Computed values

RhSbAs (P21/c, no. 14)
functional: r2SCAN with spin–orbit coupling
remark: The undoped crystal's own electrons and holes change the coefficient by 10 μV/K or more up to 10¹⁹ per cm³ at 600 K and up to 10²⁰ at 900 K, and the second set's often at heavier doping and lower temperature too. Those values hang on the gap, and on giving electrons and holes the same relaxation time. r2SCAN usually makes a gap too narrow. HSE06 gives these bands a gap of 0.59 eV
intrinsic S at room temperature along the principal axis with the smallest σ: 79 uV/K
intrinsic S at T = 600 K along the principal axis with the smallest σ: -7 uV/K
intrinsic S at T = 900 K along the principal axis with the smallest σ: -58 uV/K

BaAgP (P63/mmc, no. 194)
functional: HSE06 with spin–orbit coupling
intrinsic Seebeck coefficient along the a axis at 600 K: 306 uV/K
intrinsic Seebeck coefficient along the a axis at 900 K: 210 uV/K

ordered Cd0.25Zn0.75Se (P-4m2, no. 115)
functional: r2SCAN with spin–orbit coupling
Seebeck coefficient α at 900 K without doping: -619 uV/K

Ag2PdCl4 (Cmce)
functional: r2SCAN with spin–orbit coupling
remark: The undoped crystal's own electrons and holes change the coefficient by 10 μV/K or more up to 10¹⁸ per cm³ at 900 K, and the second set's often at heavier doping and lower temperature too. Those values hang on the gap, and on giving electrons and holes the same relaxation time. r2SCAN usually makes a gap too narrow. HSE06 gives these bands a gap of 2.32 eV
Seebeck coefficient α at 600 K without doping: 742 uV/K
Seebeck coefficient α at 900 K without doping: 585 uV/K